Computed values

Calculations on YRhPt (#74) with DFT (r2SCAN) yield a unscreened plasma energy of free electrons of 4.20 eV, a least unscreened plasma energy over polarisations of 3.98 eV, a plasmonic quality −ε1/ε2 at 633 nm of 0.08, a sunlight absorbed by an opaque piece of 37 %, a daylight through a 10 nm film of 16 % and a width of hyperbolic range of 0.00 eV.
With DFT (r2SCAN), we obtain for Zr₅Si₃B (#193) a unscreened plasma energy of free electrons of 2.76 eV, a least unscreened plasma energy over polarisations of 2.07 eV, a lowest plasmon of 17.63 eV, a sunlight absorbed by an opaque piece of 49 %, a daylight through a 10 nm film of 22 % and a width of hyperbolic range of 0.00 eV.